DFT results

With r2SCAN, we obtain for NaV2SbO8 (C2/m) a unit cell volume (Z = 2) of 336.5 Å³.
Calculations on In₂Al₃P₄Sb (Imm2, no. 44) with PET-OMat-S (machine-learned potential) yield a unit cell volume of 493.2 Å³, a number of atoms in the cell of 20 and a volume per atom of 24.66 Å³.
With r²SCAN+rVV10, we obtain for Ti₂CBr₂ (R3̄m, no. 166) a unit cell volume (hexagonal axes, Z = 3) of 258.2 Å³ and a volume per atom of 17.21 Å³.
Calculations on NbMo₃C₄ (Fmm2, no. 42) with PET-OMAD-S (machine-learned potential) yield a unit cell volume (32 atoms) of 333.9 Å³.
Calculations on In₅P₃AsSb (R3m, no. 160) with PET-MAD-S 1.6 (machine-learned potential) yield a unit cell volume (hexagonal axes, 30 atoms) of 837.6 Å³.
Calculations on Cu2AlTe3 (Cc) with r²SCAN+rVV10 yield a unit cell volume (Z = 4) of 628.6 Å³ and a volume per atom of 26.19 Å³.
Calculations on Rb₄LaCe₃S₈ (R3̄m, no. 166) with r²SCAN+rVV10 yield a unit cell volume (hexagonal axes, Z = 3) of 1430 Å³.
With r²SCAN+rVV10, we obtain for epsilon-FeSi a unit cell volume (8 atoms) of 87.20 Å³.